{"formula": "CuInS₂", "sg": "P3m1, trigonal", "xc": "r²SCAN", "reflectance at a wavelength of 450 nm [%]": 29, "reflectance at a wavelength of 550 nm [%]": 29, "reflectance at a wavelength of 633 nm [%]": 26, "reflectance at a wavelength of 650 nm [%]": 26}
{"formula": "AgBaF₇Zn", "sg": "P2₁/c, monoclinic", "xc": "r²SCAN", "stiffness matrix element C44 [GPa]": 25.5, "stiffness matrix element C55 [GPa]": 25.4, "stiffness matrix element C66 [GPa]": 29.6, "stiffness matrix element C15 [GPa]": 2.9, "stiffness matrix element C25 [GPa]": -5.6, "stiffness matrix element C35 [GPa]": 5.5}
{"formula": "Sn₂Y", "sg": "Cmmm, orthorhombic", "xc": "r²SCAN", "ħω_p (intraband, unscreened) [eV]": 4.55, "minimum Drude plasma frequency over polarization directions [eV]": 3.94, "energy of the lowest plasmon mode [eV]": 13.94, "localized surface plasmon resonance quality factor −ε1/ε2 at 633 nm": 0.19, "solar energy absorption of an opaque layer [%]": 38, "light transmittance τv of a 10 nm layer [%]": 24}
{"formula": "Cu₃Sb₃Sc₂", "sg": "Imm2, orthorhombic", "xc": "r²SCAN", "mean atomic volume [Å³ per atom]": 21.4}